Computed values

Formula	Case	Theory	E(0/1-) - E_VBM [eV]	E_CBM - E(0/1-) [eV]
3R-molybdenum sulfoselenide	Nb substituting for Mo	r2SCAN+rVV10 with HSE06 band edges	0.08	1.29